{"compound": "LiMnFeO₄", "space_group": "Imma", "method": "r²SCAN+U", "shear modulus [GPa]": 73, "E-modulus [GPa]": 186}